Within r2SCAN, LaMg2AuSn (space group I4mm, no. 107) (remark: metallic, and in good metals electrons carry most of the heat) is found to have an electronic thermal conductivity κ_e at room temperature estimated using the Wiedemann-Franz law of 25 W/(m K), a Pugh's ratio B/G of 2.15, a longitudinal elastic wave velocity (v_l) of 3.92 km s⁻¹, a transverse elastic wave velocity v_t of 2.10 km s⁻¹, a v_m of 2.34 km s⁻¹, a Debye temperature of 239 K and a κ_ph,min of 0.53 W/(m K).
TaV2N (space group C2/m, no. 12) was studied in r2SCAN (remark: metallic, and in good metals electrons carry most of the heat), where its electronic thermal conductivity κ_e at room temperature estimated using the Wiedemann-Franz law equals 31 W/(m K), its Pugh's ratio B/G equals 2.10, its longitudinal elastic wave velocity (v_l) equals 6.41 km s⁻¹, its transverse elastic wave velocity v_t equals 3.46 km s⁻¹, its v_m equals 3.86 km s⁻¹, its Debye temperature equals 498 K and its κ_ph,min equals 1.4 W/(m K).
LaYSbTe (space group R3m, no. 160) was studied in r2SCAN+rVV10 (remark: metallic, and in good metals electrons carry most of the heat), where its electronic thermal conductivity at room temperature from the Wiedemann–Franz law (r2SCAN) equals 33 W/(m K), its Pugh's ratio B/G equals 1.81, its longitudinal elastic wave velocity (v_l) equals 4.16 km s⁻¹, its transverse elastic wave velocity v_t equals 2.35 km s⁻¹, its v_m equals 2.61 km s⁻¹, its Debye temperature equals 246 K and its κ_ph,min equals 0.49 W/(m K).
Within r2SCAN, ZrTa3B4 (space group Pmm2) (remark: metallic, and in good metals electrons carry most of the heat) is found to have an electronic thermal conductivity κ_e at room temperature estimated using the Wiedemann-Franz law of 46 W/(m K), a Pugh's ratio B/G of 1.30, a longitudinal elastic wave velocity (v_l) of 6.66 km s⁻¹, a transverse elastic wave velocity v_t of 4.10 km s⁻¹, a v_m of 4.53 km s⁻¹, a Debye temperature of 593 K and a κ_ph,min of 1.6 W/(m K).
Within r2SCAN, SrIrCuZn (space group R3m, no. 160) (remark: metallic, and in good metals electrons carry most of the heat) is found to have an electronic thermal conductivity κ_e at room temperature estimated using the Wiedemann-Franz law of 41 W/(m K), a Pugh's ratio B/G of 2.45, a longitudinal elastic wave velocity (v_l) of 3.75 km s⁻¹, a transverse elastic wave velocity v_t of 1.93 km s⁻¹, a v_m of 2.16 km s⁻¹, a Debye temperature of 232 K and a κ_ph,min of 0.55 W/(m K).
Ni3Cu (space group Pmmm, no. 47) was studied in r2SCAN (remark: metallic, and in good metals electrons carry most of the heat), where its carrier thermal conductivity LσT at room temperature calculated with PBEsol equals 310 W/(m K), its Pugh's ratio B/G equals 2.35, its longitudinal elastic wave velocity (v_l) equals 5.85 km s⁻¹, its transverse elastic wave velocity v_t equals 3.05 km s⁻¹, its v_m equals 3.41 km s⁻¹, its Debye temperature equals 461 K and its κ_ph,min equals 1.4 W/(m K).
Within r2SCAN, NaPd3Si2 (space group Imm2, no. 44) (remark: metallic, and in good metals electrons carry most of the heat) is found to have an electronic thermal conductivity κ_e at room temperature estimated using the Wiedemann-Franz law of 26 W/(m K), a Pugh's ratio B/G of 2.24, a longitudinal elastic wave velocity (v_l) of 5.22 km s⁻¹, a transverse elastic wave velocity v_t of 2.76 km s⁻¹, a v_m of 3.09 km s⁻¹, a Debye temperature of 362 K and a κ_ph,min of 0.93 W/(m K).
Within r2SCAN, LaTaSi3 (space group P6_3/mmc, no. 194) (remark: metallic, and in good metals electrons carry most of the heat) is found to have an electronic thermal conductivity κ_e at room temperature estimated using the Wiedemann-Franz law of 15 W/(m K), a Pugh's ratio B/G of 1.52, a longitudinal elastic wave velocity (v_l) of 5.84 km s⁻¹, a transverse elastic wave velocity v_t of 3.46 km s⁻¹, a v_m of 3.83 km s⁻¹, a Debye temperature of 425 K and a κ_ph,min of 0.98 W/(m K).